Calculated properties

| Crystal | Symmetry | Functional | Long-wavelength limit of the optical refractive index n∞ | ion-clamped dielectric constant | Refractive index at a wavelength of 589 nm | Δn (long-wavelength limit) | Birefringence at 589 nm | Optical absorption edge at 1 μm⁻¹ (direct transitions only) [eV] |
|---|---|---|---|---|---|---|---|---|
| CsAgFeCl₆ | C2, monoclinic | r²SCAN+U+rVV10 shifted to the HSE06 gap | 1.91 | 3.64 | 2.03 | 0.290 | 0.653 | 1.62 |